{"formula": "Fe3Ir intermetallic", "sg": "P4/mmm", "xc": "OFR2", "conventional cell volume (Z = 1) [Å³]": 49.64}